First-principles data

Formula; Symmetry; System; Functional; Average binding energy per Li atom [eV]; Average voltage for complete lithium deintercalation [V]; Li-induced volumetric strain with respect to the empty framework [%]; E_hull of the fully Li-depleted phase (that phase excluded from the hull) [meV/atom]; Theoretical gravimetric energy density (Li-ion cathode) [Wh/kg]
Li₄Co₂(PO₄)F₅; Cmc2₁; element: Li; r2SCAN+U; 5.30; 5.30; 14.3; 336; 1692